Computed values

NaAu2Ga2 in C2/m | r2SCAN | volume of the unit cell (Z = 6) 599.1 Å³ | volume per atom 19.97 Å³
half-Heusler ScNiSb | PET-OMat-S (machine-learned potential) | volume of the unit cell (Z = 4) 227.3 Å³ | volume per atom 18.95 Å³
Na4IrO4 in I4/m | r2SCAN | volume of the unit cell 237.4 Å³ | number of formula units Z 2 | volume per atom 13.19 Å³
ScAl2GaN4 in Cmmm | PBEsol | volume of the unit cell 150.1 Å³ | number of formula units Z 2
Pt3IrSi4 in Cm | PBEsol | volume of the unit cell 468.7 Å³ | number of atoms in the cell 32 | volume per atom 14.65 Å³
La2PtAu in Amm2 | PET-OMat-S (machine-learned potential) | volume of the unit cell 214.1 Å³ | number of atoms in the cell 8
TaNbCN in P3m1 | optB86b-vdW | volume of the unit cell 54.03 Å³ | number of atoms in the cell 4 | volume per atom 13.51 Å³
Sr2Ge in Fm-3m | r2SCAN | volume of the unit cell (Z = 4) 447.4 Å³
CsTe4 in P2_1/c | r2SCAN+rVV10 | volume of the unit cell (20 atoms) 810.4 Å³
osarsite (OsAsS) in P2_1/c | PBEsol | volume of the unit cell (Z = 4) 193.8 Å³
BaY2Si2O8 in P3 | r2SCAN | volume of the unit cell 582.7 Å³ | number of formula units Z 3 | volume per atom 14.94 Å³
MgIn2Se4 in I-42m | r2SCAN | volume of the unit cell 401.7 Å³ | number of formula units Z 2
MnCo7 in Im-3m | r2SCAN | volume of the unit cell 180.4 Å³ | number of formula units Z 2 | volume per atom 11.27 Å³
AuMn in Pm-3m | BLYP (remark: not the ground state) | volume of the unit cell 34.85 Å³ | number of atoms in the cell 2
K2F3 in I4/mmm | r2SCAN+rVV10 | volume of the unit cell 359.8 Å³ | number of atoms in the cell 20
YZrAs in I4/mmm | LDA | volume of the unit cell 250.2 Å³ | number of formula units Z 4
AuCd3 in P6_3cm | r2SCAN | volume of the unit cell (Z = 6) 499.9 Å³
Al4O5 in Cmcm | r2SCAN | volume of the unit cell 368.6 Å³ | number of atoms in the cell 36 | volume per atom 10.24 Å³
2H-GaAs | bond-order (force field) | volume of the unit cell (4 atoms) 90.86 Å³ | volume per atom 22.71 Å³
BeVCrO4 in P2_1/c | PBE+U | volume of the unit cell (28 atoms) 271.6 Å³
Al2SiO4(OH)2 in Pnma | vdW-DF2 | volume of the unit cell (44 atoms) 379.7 Å³
Tl6SI4 in P4/mnc | HSE06+D3 | volume of the unit cell 772.4 Å³ | number of formula units Z 2
cubic La2O3 | PET-MAD-S 1.6 (machine-learned potential) | volume of the unit cell 1456 Å³ | number of atoms in the cell 80
CrS3 in Ama2 | LDA | volume of the unit cell 332.2 Å³ | number of atoms in the cell 16